First-principles data

Task: estimate the r2SCAN+U result for InCr(BO3)2 (R-3, rhombohedral).
Answer: density 4.94 g/cc and formation energy with respect to competing phases -1 meV atom⁻¹

Q: What does r2SCAN+U give for EuGd2BeO5 (P21/c, monoclinic)?
A: The site-averaged Eu spin moment (incl. induced contributions) is 6.99 μ_B.

Q: What does HISS give for Al3BN2P2 (P-4m2, tetragonal) (biaxial ε∥ = +0.8%, (001) plane) (remark: without LO-TO splitting)?
A: The highest phonon wavenumber at q = 0 (without LO–TO splitting) is 766 1/cm.

Task: estimate the DFT-r2SCAN result for Ba2TaNb4O9 (P4/mmm).
Answer: intermediate-to-maximum principal plasma frequency ratio 1, integrated solar absorptance A_sol of an optically flat surface 62 %, light transmittance τv of a layer of thickness 10 nm under daylight illumination 51 %, localized surface plasmon resonance quality factor −ε1/ε2 at 633 nm 0.00, reflectance at 633 nm 31 % and variation of reflectance R with polarisation at 633 nm 9 points

Task: estimate the r2SCAN+U result for SrCo2O4 (P21/m) (at 600 K).
Answer: median group speed of heat-carrying modes in the direction of poorest heat conduction 2.5 km/s and median phonon lifetime (heat-carrying modes, minimum-κ direction) 11 ps

Task: estimate the r2SCAN+U shifted to the HSE06 gap result for Mg2CoWO6 (P21/c, monoclinic).
Answer: static refractive index n(0) 2.18, high-frequency dielectric constant ε∞ 4.74, real part of the complex refractive index at 589 nm 2.27, long-wavelength birefringence 0.069, birefringence value (Δn) at λ = 589 nm 0.093 and Vd 16

Q: What does DFT-HSE06 give for NiSe2O5 (C2/c, monoclinic)?
A: The calculated direct gap Eg^dir is 3.66 eV.

Task: estimate the r2SCAN+rVV10 result for RbNpCl6 (P-31c, trigonal).
Answer: E above hull 26 meV atom⁻¹, atomization energy per atom 3.71 eV/atom, density 3.46 g/cc and formation energy with SOC -1.992 eV/atom

Task: estimate the DFT-r2SCAN result for Tl2NpW3O12 (R-3m).
Answer: hole effective density of states (Nv) at 300 K 2.3e+20 cm⁻³, VB1–VB2 splitting in the spin channel of the VBM 0.00 eV and separation of the valence-band edges of the two spin channels 1.46 eV

Task: estimate the DFT-r2SCAN result for La4CoBi (C2/m, monoclinic).
Answer: E_f -0.41 eV/atom

Task: estimate the PET-OMat-S (machine-learned potential) result for spinel MnNi2O4.
Answer: cell volume per atom 10.6 A^3/atom

Q: What does r2SCAN+rVV10 give for Tl3S5 (P-1, triclinic)?
A: The ⟨V_Bader⟩(Tl) is 29.6 Å3 and the ⟨V_Bader⟩(S) is 24.4 Å3.

Task: estimate the r2SCAN + spin-orbit coupling result for Mg2MnVO6 (P1, triclinic).
Answer: orbital contribution to the Mn magnetic moment with spins oriented along [−0.71 1 −0.56] -0.022 μ_B and orbital contribution to the V magnetic moment with spins oriented along [−0.71 1 −0.56] -0.005 μ_B

Q: What does r2SCAN+rVV10 give for C3H8N2O6Zn (P212121, orthorhombic)?
A: The E above hull is 173 meV atom⁻¹, the atomization energy per atom is 4.31 eV/atom and the density is 1.97 g/cc.

Q: What does DFT-r2SCAN give for BaRhPdSb2 (P4/nmm, tetragonal)?
A: The ⟨V_Bader⟩(Ba) is 25.2 Å3, the ⟨V_Bader⟩(Rh) is 22.1 Å3, the ⟨V_Bader⟩(Pd) is 21.7 Å3 and the ⟨V_Bader⟩(Sb) is 25.0 Å3.

Q: What does DFT-r2SCAN give for LaYTiO5 (P21/c, monoclinic)?
A: The cell volume per atom is 12.5 A^3/atom.

Task: estimate the DFT-r2SCAN result for Mn3Rh4Sn (I4/mmm, tetragonal).
Answer: stiffness coefficient c11 307 GPa, stiffness coefficient c12 86.7 GPa, stiffness coefficient c13 130 GPa, stiffness coefficient c33 275 GPa, stiffness coefficient c44 107 GPa and stiffness coefficient c66 67.1 GPa

Task: estimate the GW (G0W0 from r2SCAN) result for Cu2CoSnS4 (I-42m, tetragonal).
Answer: QP weight at the VBM 0.68 and quasiparticle residue at the bottom of the conduction band 0.74

Task: estimate the DFT-r2SCAN result for TiV2B2 (P4/mbm, tetragonal).
Answer: reflectance dip wavelength 460 nm and R at the reflectance dip 49 %

Task: estimate the r2SCAN+rVV10 result for C19H17NaO19Zn3 (P1, triclinic).
Answer: cell volume per atom 9.7 A^3/atom

Task: estimate the r2SCAN+rVV10 result for Si3S4 (Cmmm, orthorhombic).
Answer: net magnetization 0.00 μB/atom

Task: estimate the DFT-r2SCAN result for MgZn2Ga5 (Immm, orthorhombic).
Answer: ħω_p (intraband, unscreened) 6.66 eV, smallest eigenvalue of the unscreened plasma frequency tensor 6.06 eV, energy of the lowest plasmon mode 13.32 eV, localized surface plasmon resonance quality factor −ε1/ε2 at 633 nm 1.1, opaque-surface solar absorptance α_sol 18 % and luminous transmittance T_lum for a 10 nm thin film 10 %

Q: What does DFT-r2SCAN give for YBi2O4I (P4/mmm, tetragonal)?
A: The 1D u_rms(Y) at 0 K is 0.037 Å, the 1D u_rms(Bi) at 0 K is 0.030 Å, the 1D u_rms(O) at 0 K is 0.057 Å and the 1D u_rms(I) at 0 K is 0.044 Å.

Q: What does r2SCAN+U give for Co2Fe3Sn(PO4)6 (P1, triclinic)?
A: The calculated band-gap energy (incl. SOC) is 0.00 eV.